Calculated properties

r2SCAN gives HfTiRh (#123) a nearest neighbours (Ti–Rh) of 2.71 Å and a nearest neighbours (Hf–Rh) of 2.80 Å.
r2SCAN gives YRh₃Sn₂ (#191) a field gradient Vzz (Y) of 2.48 ×10²¹ V/m², a field gradient's asymmetry (Y) of 0.00, a field gradient Vzz (Rh) of 4.27 ×10²¹ V/m², a field gradient's asymmetry (Rh) of 0.04, a field gradient Vzz (Sn) of -16.9 ×10²¹ V/m² and a field gradient's asymmetry (Sn) of 0.00.
r2SCAN predicts that Ga₂Al (#12) has a mean Bader charge (Ga) of -0.30 e and a mean Bader charge (Al) of 0.61 e.
r2SCAN shifted to the HSE06 gap gives Na₃Er₂PuS₆ (#12) (remark: 4f levels left out) a calculated onset above band gap of 0.29 eV, an onset of direct absorption at 10 per μm of 4.22 eV, a direct absorption at 589 nm of 0.00 per μm and an efficiency of an ideal solar cell 0.5 μm thick by direct absorption of 3.4 %.
LDA gives Pb2CdSnTe4 (R3m) (at 2 GPa) (remark: doubtful: the gap is so narrow that the bands may be crossed or inverted) a calculated band gap of 0.08 eV.
r2SCAN+rVV10 with HSE06 band edges predicts that P63mc AlN(0001)A on F-43m SiC(111)B has a valence offset (film less substrate) of -1.13 eV and a conduction offset (film less substrate) of 2.29 eV. Experiment gives the interface of AlN with SiC a valence band offset of 1.4 eV (in size, (0001) face). Experiment gives the interface of SiC with AlN a conduction band offset of 1.7 eV (AlN's edge is the higher, SiC is the 4H polytype).
r2SCAN+U shifted to the HSE06 gap predicts that K₂Na₄Fe₂O₅ (#136) has an onset of direct absorption at 1 per μm of 3.29 eV, a calculated onset above band gap of 0.31 eV, an onset of direct absorption at 10 per μm of 4.01 eV, a direct absorption at 589 nm of 0.00 per μm and an efficiency of an ideal solar cell 0.5 μm thick by direct absorption of 2.3 %.
r2SCAN+rVV10 gives TeSe (#225) a mean Bader charge (Te) of 0.29 e and a mean Bader charge (Se) of -0.29 e.
r2SCAN gives Sc₂PdZn₆ (#12) a shear modulus of 26.2 GPa, a Young's modulus of 72.2 GPa, a Poisson ratio of 0.38, a density of 6.72 g/cm³, a hydrostatic bulk modulus of 99.2 GPa and a universal anisotropy index of 3.8.
r2SCAN+SOC predicts that Ti₂FePt₉ (#123) has an orbital moments (spins along a, Ti) of 0.000 μB and an orbital moments (spins along c, Ti) of -0.004 μB.
r2SCAN predicts that BaTi2O5 (Pnma) (gap: HSE06, wavelength: 589, thickness: 500) has a calculated Kane energy of the transition across the least direct gap of 0.00 eV.
HSE06 gives K2Sb2STe2Se (P1) a formation energy of -0.66 eV per atom.
r2SCAN+rVV10 predicts that cubic CsCl(110)/cubic BaS(100) has a work of separation of 0.310 J/m², a shortest distance across of 3.35 Å and an interface dipole of -0.273 eV.
r2SCAN+rVV10 gives glassy (ZnO)₀.₆₄₉(In₂O₃)₀.₂₃₆(Ga₂O₃)₀.₁₁₅ (remark: a learned potential made the glass) a density of 6.010 g/cm³, a Young's modulus of 95.356 GPa, a mean coordination of the cations of 4.673, a mean bond length of 2.035 Å and a formation energy of -1.708 eV/atom.
r2SCAN+rVV10 shifted to the HSE06 gap predicts that SrLaAgS₃ (#11) has a refractive index at long wavelengths of 2.47, an electronic permittivity of 6.09, a refractive index at 589 nm of 2.64, a birefringence at long wavelengths of 0.079, a birefringence at 589 nm of 0.102 and an onset of direct absorption at 1 per μm of 2.67 eV.
r2SCAN, against HSE06's band edges gives the H interstitial (Hᵢ) in ordered BeTe₀.₅Se₀.₅ (#122) a defect's donor level, below the conduction-band bottom of 1.83 eV, a defect's acceptor level, above the valence-band top of 1.13 eV, a defect's deepest level, from the nearer band edge of 1.13 eV and a formation energy of interstitial H⁺ at the valence-band top of 1.28 eV.